First-principles data

1. melt-quenched amorphous Al2O3-doped HfO2 (8.7 mol% Al2O3): r2SCAN+rVV10 (remark: a learned potential made the glass; this method failed its lab check; its conductivities tend to be low) AF thermal conductivity at 600 K 1.03 W m⁻¹ K⁻¹
2. amorphous Sb52Sn12Te36: r2SCAN+rVV10 (remark: a learned potential made the glass; this method failed its lab check; its conductivities tend to be low) AF thermal conductivity at 600 K 0.186 W m⁻¹ K⁻¹
3. melt-quenched amorphous SiO1.06N0.62: r2SCAN+rVV10 (remark: a learned potential made the glass; this method failed its lab check; its conductivities tend to be low) AF thermal conductivity at 100 K 0.438 W m⁻¹ K⁻¹, AF thermal conductivity at 150 K 0.664 W m⁻¹ K⁻¹, AF thermal conductivity at 200 K 0.832 W m⁻¹ K⁻¹, AF thermal conductivity at 250 K 0.957 W m⁻¹ K⁻¹, AF thermal conductivity at 400 K 1.18 W m⁻¹ K⁻¹, AF thermal conductivity at 500 K 1.26 W m⁻¹ K⁻¹
4. melt-quenched amorphous SnO2-GeO2-WO3 (29 mol% GeO2 and 20 mol% WO3, balance SnO2): r2SCAN+rVV10 (remark: a learned potential made the glass; this method failed its lab check; its conductivities tend to be low) AF thermal conductivity at 600 K 0.678 W m⁻¹ K⁻¹
5. melt-quenched amorphous Hf0.54La0.46O1.02N0.5: r2SCAN+rVV10 (remark: a learned potential made the glass; this method failed its lab check; its conductivities tend to be low) AF thermal conductivity at 100 K 0.396 W m⁻¹ K⁻¹, AF thermal conductivity at 150 K 0.518 W m⁻¹ K⁻¹, AF thermal conductivity at 200 K 0.605 W m⁻¹ K⁻¹, AF thermal conductivity at 250 K 0.666 W m⁻¹ K⁻¹, AF thermal conductivity at 400 K 0.760 W m⁻¹ K⁻¹, AF thermal conductivity at 500 K 0.788 W m⁻¹ K⁻¹
6. melt-quenched amorphous Ta2O5-BaO-SiO2-ZrO2 (33.6 mol% BaO, 22.8 mol% SiO2 and 9.4 mol% ZrO2, balance Ta2O5): r2SCAN+rVV10 (remark: a learned potential made the glass; this method failed its lab check; its conductivities tend to be low) AF thermal conductivity at 100 K 0.318 W m⁻¹ K⁻¹, AF thermal conductivity at 150 K 0.411 W m⁻¹ K⁻¹, AF thermal conductivity at 200 K 0.477 W m⁻¹ K⁻¹, AF thermal conductivity at 250 K 0.526 W m⁻¹ K⁻¹, AF thermal conductivity at 400 K 0.609 W m⁻¹ K⁻¹, AF thermal conductivity at 500 K 0.637 W m⁻¹ K⁻¹
7. amorphous Hf47Si31Zr13Mg9 oxide: r2SCAN+rVV10 (remark: a learned potential made the glass; this method failed its lab check; its conductivities tend to be low) AF thermal conductivity at 100 K 0.365 W m⁻¹ K⁻¹, AF thermal conductivity at 150 K 0.511 W m⁻¹ K⁻¹, AF thermal conductivity at 200 K 0.619 W m⁻¹ K⁻¹, AF thermal conductivity at 250 K 0.699 W m⁻¹ K⁻¹, AF thermal conductivity at 400 K 0.832 W m⁻¹ K⁻¹, AF thermal conductivity at 500 K 0.875 W m⁻¹ K⁻¹
8. melt-quenched amorphous Si0.87Mg0.13O0.27N1.07: r2SCAN+rVV10 (remark: a learned potential made the glass; this method failed its lab check; its conductivities tend to be low) AF thermal conductivity at 600 K 1.66 W m⁻¹ K⁻¹